Computed values

compound & space group & theory & magnetic moment per atom [μB per atom] \\
\hline
WLuN3 & Pna2_1 & r2SCAN & 0.00 \\
L11 CuPt & - & r2SCAN & 0.00 \\
Mn3NbB4 & Pm & r2SCAN & 0.92 \\
Na3Sb(AsF6)2F6 & R-3 & r2SCAN & 0.00 \\